Computed values

crystal; space group; functional; calculated min. direct gap [eV]; harmonic mean of the directional hole effective masses [m0]
Hg3 Mg1 Se4; R3m; HSE06 hybrid DFT; 0.381; 0.110